According to PBE, Hg2SSe (P3m1) has a unit cell volume of 115.4 Å³ and a number of formula units Z of 1. According to r²SCAN, LaB4 (No. 127) has a volume of the unit cell (Z = 4) of 224.6 Å³ and a volume per atom of 11.23 Å³. According to PBEsol, Nb2PtAu (Cmmm) has a unit cell volume (Z = 2) of 130.7 Å³. According to r²SCAN, LaTiPd2Zn (No. 119) has a unit cell volume of 198.1 Å³, a number of formula units Z of 2 and a volume per atom of 19.81 Å³. According to PBEsol, TiRh2 (No. 10) has a conventional cell volume (6 atoms) of 83.93 Å³. At the PBE0 level, Cs2Rb3KTa2O8 (No. 146) shows a volume of the unit cell (hexagonal axes) of 3483 Å³ and a number of atoms in the cell of 144. According to r²SCAN, Ti8MoC6Sb2 (No. 8) has a volume of the conventional unit cell of 460.4 Å³ and a number of atoms in the cell of 34. According to r2SCAN+rVV10, TlCaI3 (No. 62) has a unit-cell volume (Z = 4) of 774.6 Å³.